When K3La2YSe6 (space group C2/m) is calculated with r2SCAN+rVV10 shifted to the HSE06 gap, the direct absorption edge (α = 1 μm⁻¹) is 3.38 eV, the calculated optical absorption onset relative to E_g is 0.46 eV, the direct absorption edge (α = 10 μm⁻¹) is 3.52 eV, the α_dir(589 nm) is 0.00 per μm and the theoretical maximum power conversion efficiency of a 0.5 μm thick solar cell from direct absorption is 1.6 %.
We ran r2SCAN+U shifted to the HSE06 gap on YFeO3 (yttrium orthoferrite) (space group C2/m, No. 12) and found that its direct absorption edge (α = 1 μm⁻¹) is 3.37 eV, its calculated optical absorption onset relative to E_g is 0.21 eV, its direct absorption edge (α = 10 μm⁻¹) is 4.35 eV, its α_dir(589 nm) is 0.00 per μm and its theoretical maximum power conversion efficiency of a 0.5 μm thick solar cell from direct absorption is 1.6 %.
When FrZnGaF6 (space group Imma) is calculated with r2SCAN shifted to the HSE06 gap, the direct absorption edge (α = 1 μm⁻¹) is 7.98 eV, the calculated optical absorption onset relative to E_g is 1.62 eV, the direct absorption edge (α = 10 μm⁻¹) is 8.57 eV, the α_dir(589 nm) is 0.00 per μm and the theoretical maximum power conversion efficiency of a 0.5 μm thick solar cell from direct absorption is 0.0 %.
We ran r2SCAN+U shifted to the HSE06 gap on Hf1 Mg2 O6 V1 (space group P1, No. 1) and found that its direct absorption edge (α = 1 μm⁻¹) is 2.96 eV, its calculated optical absorption onset relative to E_g is 0.05 eV, its direct absorption edge (α = 10 μm⁻¹) is 4.79 eV, its α_dir(589 nm) is 0.00 per μm and its theoretical maximum power conversion efficiency of a 0.5 μm thick solar cell from direct absorption is 4.1 %.
We ran r2SCAN+rVV10 shifted to the HSE06 gap on Br4 Na1 Y1 (space group P2/m, No. 10) and found that its direct absorption edge (α = 1 μm⁻¹) is 4.71 eV, its calculated optical absorption onset relative to E_g is 0.31 eV, its direct absorption edge (α = 10 μm⁻¹) is 5.55 eV, its α_dir(589 nm) is 0.00 per μm and its theoretical maximum power conversion efficiency of a 0.5 μm thick solar cell from direct absorption is 0.0 %.
We ran r2SCAN+U+rVV10 shifted to the HSE06 gap on Rb2Mn3Br8 (space group R-3m) and found that its direct absorption edge (α = 1 μm⁻¹) is 5.01 eV, its calculated optical absorption onset relative to E_g is 0.80 eV, its direct absorption edge (α = 10 μm⁻¹) is 5.67 eV, its α_dir(589 nm) is 0.00 per μm and its theoretical maximum power conversion efficiency of a 0.5 μm thick solar cell from direct absorption is 0.0 %.
When acetamide (C2H5NO) (space group R3c, No. 161) is calculated with r2SCAN+rVV10 shifted to the HSE06 gap, the direct absorption edge (α = 1 μm⁻¹) is 6.91 eV, the calculated optical absorption onset relative to E_g is 0.30 eV, the direct absorption edge (α = 10 μm⁻¹) is 7.00 eV, the α_dir(589 nm) is 0.00 per μm and the theoretical maximum power conversion efficiency of a 0.5 μm thick solar cell from direct absorption is 0.0 %.
When Ag1 Cl1 I1 Tl1 (space group P3m1, No. 156) is calculated with r2SCAN+rVV10 shifted to the HSE06 gap, the direct absorption edge (α = 1 μm⁻¹) is 3.17 eV, the calculated optical absorption onset relative to E_g is 0.02 eV, the direct absorption edge (α = 10 μm⁻¹) is 4.09 eV, the α_dir(589 nm) is 0.00 per μm and the theoretical maximum power conversion efficiency of a 0.5 μm thick solar cell from direct absorption is 3.0 %.
We ran r2SCAN+U+rVV10 shifted to the HSE06 gap on Br5 K1 Mn1 Pb1 (space group C2/c, No. 15) and found that its direct absorption edge (α = 1 μm⁻¹) is 4.24 eV, its calculated optical absorption onset relative to E_g is 0.11 eV, its direct absorption edge (α = 10 μm⁻¹) is 4.47 eV, its α_dir(589 nm) is 0.00 per μm and its theoretical maximum power conversion efficiency of a 0.5 μm thick solar cell from direct absorption is 0.0 %.
When SrBi2Ta2O9 (strontium bismuth tantalate) (space group Aea2, No. 41) is calculated with r2SCAN shifted to the HSE06 gap, the direct absorption edge (α = 1 μm⁻¹) is 4.74 eV, the calculated optical absorption onset relative to E_g is 1.01 eV, the direct absorption edge (α = 10 μm⁻¹) is 5.16 eV, the α_dir(589 nm) is 0.00 per μm and the theoretical maximum power conversion efficiency of a 0.5 μm thick solar cell from direct absorption is 0.0 %.
When LaYGa2O6 (space group Pmc21) is calculated with r2SCAN shifted to the HSE06 gap, the direct absorption edge (α = 1 μm⁻¹) is 5.66 eV, the calculated optical absorption onset relative to E_g is 0.22 eV, the direct absorption edge (α = 10 μm⁻¹) is 6.18 eV, the α_dir(589 nm) is 0.00 per μm and the theoretical maximum power conversion efficiency of a 0.5 μm thick solar cell from direct absorption is 0.0 %.
When Ba3 O24 Sr5 Ti8 (space group P4/mmm, No. 123) is calculated with r2SCAN shifted to the HSE06 gap, the direct absorption edge (α = 1 μm⁻¹) is 3.57 eV, the calculated optical absorption onset relative to E_g is 0.28 eV, the direct absorption edge (α = 10 μm⁻¹) is 3.95 eV, the α_dir(589 nm) is 0.00 per μm and the theoretical maximum power conversion efficiency of a 0.5 μm thick solar cell from direct absorption is 0.9 %.